DFT results

tetragonal Pt2Si2Tb (space group I4/mmm) / r2SCAN / (V$_{xx}$ − V$_{yy}$)/V$_{zz}$ at the Si site: 0.00
δ1-MoN / r2SCAN / elastic compliance sum S$_{11}$ + S$_{12}$ at 0 K: 1.53 1/TPa / elastic compliance constant s$_{13}$ at T = 0 K: -0.48 1/TPa / elastic compliance constant s$_{33}$ at T = 0 K: 1.66 1/TPa
ScZr (space group Pnma) / r2SCAN / unsigned quadrupole coupling constant (QCC) of Zr: 23.3 MHz / Zr NQR frequency ν$_{NQR}$ (highest line): 6.31 MHz
PtCrSnO$_6$ (space group P4$_2$nm), 300 K / r2SCAN / median phonon mean free path for heat conduction: 97 nm / median group velocity of heat-carrying phonons: 3.5 km s⁻¹ / τ$_{median}$ of heat-conducting phonons: 24 ps
NaBaPdF6 (space group C2) / r2SCAN / electron effective mass m*: 15.00 m_0
Ba$_3$Pt$_7$Cu$_2$ (space group R$\bar{3}$m) / r2SCAN / C11: 195 GPa / C12: 97.2 GPa / C13: 86.2 GPa / C33: 191 GPa / C44: 43.0 GPa / C14: 3.9 GPa
Ba2FeS3 (space group Pnma) / r²SCAN+rVV10 / m$_e$*[010]: 7.7 m_0 / effective mass of electrons along the crystallographic a axis: 26 m_0 / electron effective mass along [001]: 29 m_0
CaCoTeO$_6$ (space group Cc) / HSE06 / calculated E$_{gap}$: 2.93 eV